Simulation summary

With DFT (r2SCAN), we obtain for orthorhombic potassium copper sulfide (KCuS) (Pnma, No. 62) a lowest zone-center optical phonon frequency (negative if imaginary) of 24.75 cm^-1. With r²SCAN+D3(BJ)-ATM, we obtain for K6OTe2 (Fm-3m) a lowest zone-center optical phonon frequency (negative if imaginary) of 47.19 cm^-1, an average ε∞ of 3.808, a mean long-wavelength refractive index of 1.952 and a birefringence n∥ − n⊥ relative to the optic axis of 0.000. Calculations on Hf3SSe5 (P3m1) (at 2 GPa) with r²SCAN+D3(BJ) yield a lowest zone-center optical phonon frequency (negative if imaginary) of 23.65 cm^-1. Calculations on alpha′-Ag₃In (Pm3̄m, No. 221) with PET-OMAD-S (machine-learned potential) yield a lowest zone-center optical phonon frequency (negative if imaginary) of 89.66 cm^-1. With DFT (r2SCAN), we obtain for AlHfTaO6 (P42nm) a lowest zone-center optical phonon frequency (negative if imaginary) of 55.59 cm^-1, an average ε∞ of 4.370, a mean long-wavelength refractive index of 2.091 and a birefringence n∥ − n⊥ relative to the optic axis of 0.116. With DFT (r2SCAN), we obtain for LiAsF6 (C2/m) a lowest zone-center optical phonon frequency (negative if imaginary) of -55.27 cm^-1, an average ε∞ of 1.933 and a mean long-wavelength refractive index of 1.390. With DFT (r2SCAN), we obtain for BaPdO3 (P63mc) (+2.4% uniaxial strain along [11-20], other dimensions held) a lowest zone-center optical phonon frequency (negative if imaginary) of 75.41 cm^-1, an average ε∞ of 5.202 and a mean long-wavelength refractive index of 2.281. With r²SCAN+D4, we obtain for rhombohedral LiSr₂O₆I (R3̄, No. 148) a lowest zone-center optical phonon frequency (negative if imaginary) of 29.90 cm^-1, an average ε∞ of 3.368, a mean long-wavelength refractive index of 1.835 and a birefringence n∥ − n⊥ relative to the optic axis of -0.004.